Calculated properties

r²SCAN predicts that CaIr4As12 (Im-3) has an unscreened Drude ħω_p of 1.80 eV, a lowest plasmon excitation energy of 19.74 eV, a solar absorptance at zero transmittance of 58 %, a light transmittance τv of a 10 nm layer of 24 % and a mean interband ε″ (800–2500 nm) of 10.